{"formula": "Y4Sb2Te", "sg": "I-42d", "xc": "r2SCAN+rVV10", "states at the Fermi level [per eV per atom]": 0.71}
{"formula": "LaY2P3", "sg": "P-3m1", "xc": "r2SCAN meta-GGA", "states at the Fermi level [per eV per atom]": 0.061}
{"formula": "Sr2AuZn", "sg": "Amm2", "xc": "r2SCAN meta-GGA", "states at the Fermi level [per eV per atom]": 0.63}
{"formula": "CuSn2", "sg": "I4/mcm", "xc": "r2SCAN meta-GGA", "states at the Fermi level [per eV per atom]": 0.38}
{"formula": "HfCoPt2", "sg": "I4/mmm", "xc": "r2SCAN meta-GGA", "states at the Fermi level [per eV per atom]": 0.41}
{"formula": "CaScIn", "sg": "Pnma", "xc": "r2SCAN meta-GGA", "states at the Fermi level [per eV per atom]": 0.025}
{"formula": "Zr4NiSi", "sg": "P4/mcc", "xc": "r2SCAN meta-GGA", "states at the Fermi level [per eV per atom]": 0.66}
{"formula": "La3Pt2Ga4", "sg": "C2/m", "xc": "r2SCAN meta-GGA", "states at the Fermi level [per eV per atom]": 0.36}
{"formula": "quaternary Heusler MnCoNiSn", "xc": "r2SCAN meta-GGA", "states at the Fermi level [per eV per atom]": 0.22}
{"formula": "YZr2Cu4Si4", "sg": "Immm", "xc": "r2SCAN meta-GGA", "states at the Fermi level [per eV per atom]": 0.41}
{"formula": "Sc3MoC3", "sg": "Cmcm", "xc": "r2SCAN meta-GGA", "states at the Fermi level [per eV per atom]": 0.53}
{"formula": "Ta3Si2", "sg": "P4/mbm", "xc": "r2SCAN meta-GGA", "states at the Fermi level [per eV per atom]": 0.57}